Calculated properties

| Formula | Symmetry | Functional | Result |
|---|---|---|---|
| C28H18N6 | P-1 | HSE06 | theoretical min. direct gap 0.59 eV; theoretical band gap in the presence of spin-orbit coupling 0.59 eV; theoretical lowest direct bandgap including spin-orbit interaction 0.59 eV |
| AgIn4GaSe8 | P-42m | r²SCAN + spin-orbit coupling | spin-orbit-induced spin splitting in the valence band 0.00 meV; CB spin splitting 0.00 meV; spin-splitting parameter α of the conduction band 0.06 eV Å |